DFT results

We ran PBEsol+DMFT on Sc7Co2Se2 [Imm2, #44] and found that its electronic heat capacity coefficient is 20.42 mJ/(mol K²).